First-principles data

r2SCAN+rVV10 shifted to the HSE06 gap gives ruthenium tetrabromide in P2/m a calculated absorption onset relative to the band gap of 0.04 eV, a lowest photon energy with direct absorption coefficient α_dir ≥ 10 μm⁻¹ of 1.67 eV, an absorption coefficient at 589 nm from direct transitions of 40 per μm and a theoretical maximum power conversion efficiency of a 0.5 μm thick solar cell from direct absorption of 30.2 %.